Simulation summary

Formula & Symmetry & System & Functional & Remark & Result \\
\hline
FeNi$_{2}$ & I4$_{1}$/amd & - & DFT-r2SCAN & - & imaginary part of the dielectric constant due to interband transitions at 0.5 eV 25; imaginary part of the dielectric constant due to interband transitions at 0.75 eV 27; imaginary part of the dielectric constant due to interband transitions at 1 eV 30; imaginary part of the dielectric constant due to interband transitions at 1.25 eV 26; imaginary part of the dielectric constant due to interband transitions at 1.5 eV 26; imaginary part of the dielectric constant due to interband transitions at 2 eV 30 \\
BaPd$_{2}$In$_{2}$ & P4/nmm & - & DFT-r2SCAN & - & mean Bader atomic volume of barium 26.9 Å³; mean Bader atomic volume of palladium 25.4 Å³; mean Bader atomic volume of indium 23.1 Å³ \\
triclinic DyPSSe$_3$ & No. 2 & $\mathrm{V_{Se}}$, site 2i at 0.07 0.04 0.73, in the growth that favours it most & r2SCAN+rVV10 with HSE06 band edges & further charges may be stable & formation energy ΔE$_{f}$ with the Fermi level at the center of the bandgap 1.11 eV \\
MoCoSi & Imma & - & DFT-r2SCAN & - & G 175 GPa; elastic modulus (E) 435 GPa \\